Simulation summary

ScCo2 (space group Fd-3m) | PBE+rVV10L | total magnetic moment 1.78 μB/formula unit
Cs₃BO₃ (space group P6₃/m) | r2SCAN+rVV10 | total magnetic moment 0.00 μB/formula unit